Calculated properties

Calculations on MoSc₂O₆ (space group P321) with r²SCAN yield a magnetic moment per formula unit of 0.00 μB.
With optB86b-vdW, we obtain for Bi₅Pb₄Pd₂ (space group I4/mmm) a total magnetic moment of 0.00 μB/formula unit.
With r2SCAN+rVV10, we obtain for TlAgTeCl6 (space group P312) a magnetic moment of 0.00 μB/formula unit.
With PBEsol, we obtain for RuTlCsCl₆ (space group F4̄3m) (remark: another spin order may be lower) a magnetic moment per formula unit of 2.00 μB.
With r²SCAN, we obtain for Ga₃Ca₂Ge (space group P3m1) a magnetic moment of 0.00 μB per formula unit.
Calculations on Np₃PbK₄O₁₂ (space group Im3̄m) with r²SCAN yield a net magnetic moment of 0.00 μB/formula unit.
Calculations on MnAl2O4 spinel (space group Fd-3m) with LDA yield a total magnetic moment of 0.00 μB per formula unit.
Calculations on Co2NbIn (space group Fm-3m) with r²SCAN yield a total spin moment of 2.0 μB/formula unit.
Calculations on ZrGd₂O₅ (space group C2/c) with r²SCAN yield a magnetic moment of 0.00 μB per formula unit.
With r²SCAN, we obtain for K2BaTa2O7 (space group I4/mmm) a magnetic moment of 0.00 μB/formula unit.
With PBEsol+SOC, we obtain for CoNi4 (space group I4/mmm) a magnetic moment per formula unit of 4.00 μB.
Calculations on InK₃Sb₂ (space group Ibam) with r2SCAN+rVV10 yield a total spin moment of 0.00 μB per formula unit.